Computed values

ReNb₂WSe₈ [Pmm2, orthorhombic] by rVV10 → atomic volume 21.9 Å³ per atom
Nb₃Cu₂Pb₂ [Cmmm, orthorhombic] by DFT-r2SCAN → calculated bandgap energy 0.00 eV
Y₂TiFeSi₂ [P4̄m2, tetragonal] by DFT-r2SCAN → free-carrier plasma frequency 2.04 eV, rms band velocity at the Fermi level 2.27 ×10⁵ m/s, min. plasma freq. 0.95 eV, plasma frequency along the direction where it is highest 2.41 eV
Ba(OH)I (barium hydroxide iodide) [Pnma, orthorhombic], K at the Ba position by r2SCAN+rVV10 with HSE06 band edges (remark: further charges may be stable) → E(-/0) - E_VBM 1.17 eV, E_CBM - E(-/0) 4.11 eV
Cs₂U₃RuO₁₂ [R3̄m, rhombohedral] by DFT-r2SCAN → electron effective mass m_n* (density of states) 7.1 mₑ, effective conduction band density of states (300 K) 4.8e+20 per cm³, CB1–CB2 separation within the CBM spin channel 0.02 eV, hole effective mass 3.9 mₑ, hole density-of-states effective mass 6.6 mₑ, effective valence band density of states (300 K) 4.2e+20 per cm³
LaPt2Al [P63/mmc] by DFT-r2SCAN → Im ε_inter at ħω = 3 eV 14, Im ε_inter at ħω = 5 eV 6.0
TaNb3Ru6 [P21/m], 99Ru Mössbauer spectrum by DFT-r2SCAN → site-averaged isomer shift δ_IS (rel. to Ru metal) -0.03 mm/s
Sc₆Ga₂C [Fm3̄m, cubic] by DFT-r2SCAN → relative change in magnetic moment per unit volumetric strain, (dM/M)/(dV/V) 2.43, B 79.7 GPa
Cmcm ZrTe5(010) on P63/mmc Ru(0001) by r2SCAN+rVV10 → W_sep 1.59 J/m2, shortest film–substrate distance 2.49 Å, contact potential -0.541 eV
PtP₂O₆F₂ [P3̄, trigonal], hole-type charge carriers by HSE06 + spin-orbit coupling (remark: The holes are so heavy that they may hop rather than move in bands, which the calculation assumes) → Seebeck coefficient (1e+18 cm⁻³ doping, 900 K) 885 uV/K, Seebeck coefficient (1e+19 cm⁻³ doping, 900 K) 687 uV/K, Seebeck coefficient (1e+20 cm⁻³ doping, 900 K) 489 uV/K, Seebeck coefficient (1e+21 cm⁻³ doping, 900 K) 288 uV/K
Sr₂MgRhO₆ [R3̄, rhombohedral], Eu at the Sr position, 1-in-6 replacement by MACE-MPA-0 (machine-learned potential) (remark: not the ground state) → substitution energy E_sub -1.06 eV
Fr₂RbAmF₆ [R3̄m, rhombohedral] by DFT-HSE06 → calculated smallest valence-to-conduction band separation at the same k-point 3.75 eV
film of Cu3Au-type VIr₃(110) on rhombohedral germanium telluride (112̄0) by r2SCAN+rVV10 → shortest film–substrate distance 2.47 Å, interface dipole potential step ΔV 0.08 eV
YMgRh₂ [P4/mmm, tetragonal] by DFT-r2SCAN → Im ε_inter at ħω = 3 eV 8.2, Im ε_inter at ħω = 5 eV 8.3
Mn₂PtAu₄ [C2/m, monoclinic] by DFT-r2SCAN → magnetic moment per atom 1.26 Bohr magnetons per atom
orthorhombic GeS2 [Fdd2] by DFT-r2SCAN (remark: signs depend on the cell's orientation) → second-harmonic generation coefficient d31 13.6 pm/V, second-harmonic generation coefficient d32 -7.74 pm/V, second-harmonic generation coefficient d33 7.58 pm/V
Ca₂AlGe₃ [Pnma, orthorhombic] by DFT-r2SCAN → Al 3p orbital occupancy per atom 2.1, barycentre of the filled part of the Al 3p band referenced to the Fermi energy -4.19 eV, Ge 4s orbital occupancy per atom 1.5, barycentre of the filled part of the Ge 4s band referenced to the Fermi energy -8.36 eV, Ge 4p orbital occupancy per atom 3.4, barycentre of the filled part of the Ge 4p band referenced to the Fermi energy -2.45 eV
CaIrSb [Pnma, orthorhombic] by DFT-r2SCAN → elastic modulus c44 56.8 GPa, elastic modulus c55 29.9 GPa, elastic modulus c66 28.8 GPa
Fe3Al2Si3O12 [Ia-3d] by DFT (LDA) → orientation-averaged shear modulus G 81.9 GPa, isotropic Young's modulus 214 GPa, aggregate Poisson's ratio 0.307, elastic constant C11 299 GPa, elastic constant C12 128 GPa, elastic constant C13 128 GPa; vs lab value: shear modulus = 95.2 GPa (almandine, 298 K, average over crystal directions), Young's modulus = 241.8 GPa (almandine), Poisson's ratio = 0.27 (almandine, 298 K, average over crystal directions), C11 = 304.8 GPa (almandine garnet, single crystal, 293 K, natural garnet), C12 = 112.3 GPa (almandine garnet, single crystal, 293 K, natural garnet)
SrV₂SiO₈ [P3̄, trigonal] by DFT-r2SCAN → closest V–O contact distance 1.64 Å, closest Si–O contact distance 1.77 Å, closest Sr–O contact distance 2.66 Å
P63/mmc Ta2AlC(0001) on Fm-3m BaO(100) by r2SCAN+rVV10 → shortest film–substrate distance 1.98 Å, interface dipole potential step ΔV 4.29 eV
Sr₂NiRh₄As₃ [P4̄m2, tetragonal] by DFT-r2SCAN → Ni 3d orbital occupancy per atom 8.8, barycentre of the filled part of the Ni 3d band referenced to the Fermi energy -1.88 eV, Rh 4d orbital occupancy per atom 8.5, barycentre of the filled part of the Rh 4d band referenced to the Fermi energy -2.80 eV, As 4s orbital occupancy per atom 1.6, barycentre of the filled part of the As 4s band referenced to the Fermi energy -11.94 eV
YBiCu₂O₂S₂ [P4mm, tetragonal] by DFT-r2SCAN → calculated smallest valence-to-conduction band separation at the same k-point 1.13 eV, calculated band gap including spin-orbit coupling 0.84 eV
Mg₅Au₄Ge [P4/mmm, tetragonal] by DFT-r2SCAN → closest Mg–Au contact distance 2.83 Å, closest Mg–Ge contact distance 2.92 Å